[DFT (r2SCAN)] ZrMoN (zirconium molybdenum nitride) (P4/nmm, #129): intermediate-to-maximum principal plasma frequency ratio = 1, fraction of incident solar radiation absorbed by a flat surface = 48 %, visible light transmittance of a film 10 nm thick = 32 %, Q_LSP (−ε′/ε″) at 633 nm = 0.00, power reflection coefficient at 633 nm = 43 %, reflectance contrast between polarisations at 633 nm = 6 points